Simulation summary

Crystal & Space group & Theory & Unit-cell volume (16 atoms) [Å³] \\
\hline
D023 HfAl3 & I4/mmm & PET-OMat-S (machine-learned potential) & 274.5 \\